Simulation summary

| crystal | space group | system | experiment | theory | remark | result |
|---|---|---|---|---|---|---|
| Ga4Pd7La3 | C2/m | - | - | r2SCAN | - | theoretical band gap E_g 0.0 eV |
| La2H5 | I41/amd | hole transport | - | r2SCAN + spin-orbit coupling | The undoped crystal's own electrons and holes change the coefficient by 10 μV/K or more up to 10²¹ per cm³ at 300 K, up to 10²¹ at 600 K and up to 10²¹ at 900 K, and the second set's often at heavier doping and lower temperature too. Those values, of which some even have their sign reversed, hang on the overlap, and on giving electrons and holes the same relaxation time. r2SCAN can close a real gap. HSE06 gives these bands no gap | S (900 K, doping 1e+18 cm⁻³) -15 uV/K; S (900 K, doping 1e+19 cm⁻³) -15 uV/K; S (900 K, doping 1e+20 cm⁻³) -14 uV/K; S (900 K, doping 1e+21 cm⁻³) -10 uV/K |
| PdV2BaO8 | P-3 | - | - | PBEsol | - | bulk elastic modulus 40 GPa |
| PdCu2Cl4 | I4/m | - | - | HSE06 | - | theoretical band gap E_g 1.9 eV |
| GaAgTe2 | I-42d | +3.6% shear strain between [100] and [001] | - | PET-OMAD-S+D3(BJ) (machine-learned potential) | - | lowest zone-center optical phonon frequency (negative if imaginary) 23.39 cm-1 |
| CaO3 | Aea2 | - | - | r2SCAN | - | maximum squared thickness-shear coupling factor 15.3 %; maximum clamped-film piezoelectric constant e_31,f 0.94 C/m²; largest piezoelectric energy harvesting (PEH) figure of merit 14.1 GPa |
| CsYFeS3 | P21/m | - | - | r2SCAN+rVV10 | - | m_e* along b 6.2 m0; m_e* (8° from [101]) 17 m0 |
| weberite-type Ca2Sb2O7 | - | - | band gap 3.6 eV (powder) | HSE06 | - | theoretical band gap E_g 3.9 eV |
| MgO | - | carbon substituting for oxygen | - | r2SCAN with HSE06 band edges | - | E(0/-1) - E_VBM 3.88 eV; E_CBM - E(0/-1) 2.66 eV; E(-1/-2) - E_VBM 5.12 eV; E_CBM - E(-1/-2) 1.42 eV |
| Tl2PbCrCl6 | P-1 | - | - | r2SCAN+U+rVV10 | - | hole eff. mass (24° from [11−1]) 2.1 m0; effective mass of holes at 5° to the a-axis 4.5 m0; hole eff. mass (16° from [1−1−1]) 48 m0 |
| Y2AgIn | P4/mmm | - | - | r2SCAN | - | Im ε_inter at ħω = 0.5 eV 21; Im ε_inter at ħω = 0.75 eV 17; Im ε_inter at ħω = 1 eV 22; Im ε_inter at ħω = 1.25 eV 29; Im ε_inter at ħω = 1.5 eV 26; Im ε_inter at ħω = 2 eV 17 |
| MgGdRbSe3 | Cmcm | - | - | r2SCAN+rVV10 | - | mean Gd spin magnetic moment including the spin polarization it induces 7 μ_B |
| GaScCaS4 | Imma | - | - | r2SCAN | - | rms displacement of Ca along the a axis at 298 K 0.093 Å; rms displacement of Ca along the b axis at 298 K 0.097 Å; rms thermal displacement of Ca atoms parallel to c at 298 K 0.098 Å; rms displacement of Sc along the a axis at 298 K 0.097 Å; rms displacement of Sc along the b axis at 298 K 0.089 Å; rms thermal displacement of Sc atoms parallel to c at 298 K 0.086 Å |
| CuYS2 | P2/m | - | - | r2SCAN | without LO-TO splitting | ω_max(Γ) 334 cm-1 |
| Pd2AgAu9 | P4/mmm | - | - | r2SCAN | - | bulk elastic modulus 152 GPa |
| SnHg5Se4Te2 | Pmm2 | - | - | LDA | - | density of states N(E) averaged over approximately E_F ± 0.4 eV 0.453 states/eV per atom |
| SnNbZr | I4/mmm | - | - | r2SCAN | - | formation energy per atom -0.5 eV/atom |
| Mn13Tm10C18 | I-43m | - | - | r2SCAN | - | total magnetic moment without the 4f contribution 0.00 μB per formula unit |
| TlBe2BO3F2 | R32 | - | - | r2SCAN | - | electric field gradient V_zz at B 2.62 ×10²¹ V/m²; B quadrupolar asymmetry parameter η_Q 0.00; B quadrupolar coupling constant C_Q (absolute value) 2.57 MHz; highest NQR transition frequency for B 1.28 MHz; electric field gradient V_zz at O 5.98 ×10²¹ V/m²; O quadrupolar asymmetry parameter η_Q 0.60 |
| Rh3Au | Pm-3m | - | - | PBEsol | - | ρ_calc 14.64 g/cm3; average distance from each atom to its closest neighbor 2.727 Å; a 3.856 Å; average of the 12 shortest interatomic distances from the Rh site 2.727 Å |
| ordered IrSn0.5Ge0.5 | Pmmn | - | - | r2SCAN | - | DOS at the Fermi level 0.29 per eV per atom |
| PbSn4 | P-3m1 | - | - | WC | - | bulk elastic modulus 49 GPa |
| TiHf2O6 | P21/c | (302) surface plane | - | r2SCAN | - | surface energy σ 1.4 J/m^2 |
| MgNbRuRh | F-43m | - | - | r2SCAN | - | shortest Mg–Rh bond length 2.70 Å; shortest Mg–Ru bond length 2.70 Å; shortest Nb–Ru bond length 2.70 Å |